DFT (r2SCAN) gives dipalladium trioxide (space group Cmce) a ρ of 7.88 g/cm3, a cohesive energy (E_coh) of 3.81 eV atom⁻¹ and a total density of states (TDOS) at E_F of 0.173 per eV per atom.
DFT (r2SCAN) gives Fe85P15 metallic glass (remark: a learned potential made the glass) a mass density of 7.23 g/cm3.
r2SCAN+rVV10 predicts that Hf4Nb8TlSi12Sb8Te4 (space group I4/mmm) has a ρ of 7.95 g/cm3, a decomposition energy ΔE_d (compound minus competing phases) of 25 meV/atom, a cohesive energy (E_coh) of 5.26 eV atom⁻¹ and a total density of states (TDOS) at E_F of 0.25 per eV per atom.
r2SCAN+rVV10 gives CsAgZrTe3 (space group Cmcm) a ρ of 5.98 g/cm3, a decomposition energy ΔE_d (compound minus competing phases) of 29 meV/atom and a cohesive energy (E_coh) of 3.85 eV atom⁻¹.
r2SCAN+rVV10 predicts that amorphous 80SnO2·20ZnO (remark: a learned potential made the glass) has a mass density of 6.49 g/cm3.
DFT (r2SCAN) gives RbCo4Te4 (space group C2/m) a ρ of 5.92 g/cm3, a decomposition energy ΔE_d (compound minus competing phases) of 118 meV/atom, a cohesive energy (E_coh) of 3.39 eV atom⁻¹ and a total density of states (TDOS) at E_F of 0.10 per eV per atom.
r2SCAN+rVV10 gives Ca2ThN2 (space group R-3m) a ρ of 5.38 g/cm3, a decomposition energy ΔE_d (compound minus competing phases) of 64 meV/atom, a cohesive energy (E_coh) of 5.37 eV atom⁻¹ and a total density of states (TDOS) at E_F of 0.43 per eV per atom.
DFT (r2SCAN) predicts that Fe7Co (space group P4/mmm) has a ρ of 8.06 g/cm3.
hybrid DFT (HSE06) gives K2GaBiO4 (space group P2/m) a ρ of 5.880 g/cm3, a mean distance to the closest neighbouring atom of 2.268 Å, an a-axis length of 5.812 Å, a cell length b of 3.345 Å, a length of lattice vector c of 6.410 Å and a lattice angle β of the conventional cell of 107.5 degrees.
r2SCAN+U gives Zn10Ni3O16 (space group Cmce) a ρ of 6.22 g/cm3, a decomposition energy ΔE_d (compound minus competing phases) of 101 meV/atom and a total density of states (TDOS) at E_F of 0.30 per eV per atom.
DFT (r2SCAN) gives Mg3ScN3 (space group R-3) a ρ of 3.12 g/cm3, a decomposition energy ΔE_d (compound minus competing phases) of 206 meV/atom and a cohesive energy (E_coh) of 4.44 eV atom⁻¹.
r2SCAN+rVV10 gives amorphous Al79Si16Ti5 oxide (remark: a learned potential made the glass) a mass density of 3.09 g/cm3.
DFT (PBEsol) gives MnFeCo (space group Cmme) (superlattice period 2 + 2) a ρ of 8.716 g/cm3, a mean distance to the closest neighbouring atom of 2.393 Å, an a-axis length of 2.750 Å, a cell length b of 11.90 Å, a length of lattice vector c of 7.903 Å and an average distance between Fe and its 8 nearest neighbours of 2.411 Å.
DFT (r2SCAN) gives CaMgZn (space group I4mm) a ρ of 2.997 g/cm3, a mean distance to the closest neighbouring atom of 2.953 Å, an a-axis length of 3.514 Å, a length of lattice vector c of 11.64 Å and an average Zn-site bond length (12 nearest neighbors) of 3.174 Å.
DFT (r2SCAN) predicts that RbBa2Bi2O7 (space group I4/mmm) has a ρ of 7.20 g/cm3, a decomposition energy ΔE_d (compound minus competing phases) of 15 meV/atom, a cohesive energy (E_coh) of 4.32 eV atom⁻¹ and a total density of states (TDOS) at E_F of 0.10 per eV per atom.
r2SCAN+rVV10 gives a-Sb48Ge17Te35 (remark: a learned potential made the glass) a mass density of 5.93 g/cm3.
hybrid DFT (HSE06) gives BeZn3TeS3 (space group R3m) a ρ of 4.349 g/cm3, a mean distance to the closest neighbouring atom of 2.267 Å, an a-axis length of 7.709 Å, a length of lattice vector c of 9.545 Å and an average Zn-site bond length (4 nearest neighbors) of 2.424 Å.
a learned potential gives amorphous La51Al26Si14Ta9 oxide a mass density of 5.330 g/cm3, an atomic number density of 68.490 atoms/nm³ and an average cation coordination number of 5.888.
DFT (r2SCAN) predicts that LiBe4BN4 (space group Pmmn) has a ρ of 2.72 g/cm3, a decomposition energy ΔE_d (compound minus competing phases) of 188 meV/atom and a cohesive energy (E_coh) of 5.21 eV atom⁻¹.
r2SCAN+rVV10 predicts that BiSb2S5 (space group Ama2) has a ρ of 5.02 g/cm3, a decomposition energy ΔE_d (compound minus competing phases) of 16 meV/atom and a cohesive energy (E_coh) of 3.27 eV atom⁻¹.
r2SCAN+U predicts that Ba2Fe3O6(O2) (space group C2) has a ρ of 3.90 g/cm3 and a decomposition energy ΔE_d (compound minus competing phases) of 56 meV/atom.
r2SCAN+U predicts that Ca7Ni12MnO32 (space group Cm) has a ρ of 4.54 g/cm3 and a decomposition energy ΔE_d (compound minus competing phases) of 68 meV/atom.
r2SCAN+rVV10 gives Ca4WSb4O13 (space group P4/m) a ρ of 4.61 g/cm3, a decomposition energy ΔE_d (compound minus competing phases) of 185 meV/atom and a cohesive energy (E_coh) of 5.23 eV atom⁻¹.
DFT (r2SCAN) predicts that Ca8Pd2Ag (space group Cm) (remark: elastically unstable) has a ρ of 3.05 g/cm3.
r2SCAN+rVV10 gives amorphous 63.4HfO2-22Al2O3-14.6SiO2 (mol%) (remark: a learned potential made the glass) a mass density of 6.655 g/cm3, an E-modulus of 137.236 GPa, an average cation coordination number of 5.435, an average distance between bonded atoms of 1.977 Å and a formation energy E_f of -3.441 eV atom⁻¹.
DFT (r2SCAN) predicts that HfSb (space group P213) has a ρ of 11.29 g/cm3, a decomposition energy ΔE_d (compound minus competing phases) of 12 meV/atom, a cohesive energy (E_coh) of 5.07 eV atom⁻¹ and a total density of states (TDOS) at E_F of 0.40 per eV per atom.
r2SCAN+rVV10 gives CaAu2S2 (space group I41/amd) a ρ of 7.62 g/cm3 and a cohesive energy (E_coh) of 4.15 eV atom⁻¹.
r2SCAN+rVV10 gives La2GeTe4 (space group P4/mmm) a ρ of 6.18 g/cm3, a decomposition energy ΔE_d (compound minus competing phases) of 317 meV/atom, a cohesive energy (E_coh) of 4.31 eV atom⁻¹ and a total density of states (TDOS) at E_F of 0.36 per eV per atom.
DFT (r2SCAN) gives ordered YCd0.5Zn0.5 (space group Pmma) a ρ of 6.061 g/cm3, a mean distance to the closest neighbouring atom of 3.095 Å, an a-axis length of 5.181 Å, a cell length b of 3.637 Å, a length of lattice vector c of 10.34 Å and an average distance between Cd and its 8 nearest neighbours of 3.211 Å.
DFT (r2SCAN) predicts that InZr2SiN5 (space group Pbcn) has a ρ of 5.83 g/cm3, a decomposition energy ΔE_d (compound minus competing phases) of 78 meV/atom and a cohesive energy (E_coh) of 5.92 eV atom⁻¹.
r2SCAN+rVV10 gives La3GaP4 (space group P21/m) a ρ of 5.21 g/cm3, a decomposition energy ΔE_d (compound minus competing phases) of 61 meV/atom and a cohesive energy (E_coh) of 5.17 eV atom⁻¹.
DFT (r2SCAN) gives AcMg2Ag4 (space group I4/mmm) a ρ of 7.74 g/cm3, a decomposition energy ΔE_d (compound minus competing phases) of -10 meV/atom, a cohesive energy (E_coh) of 2.90 eV atom⁻¹ and a total density of states (TDOS) at E_F of 0.49 per eV per atom.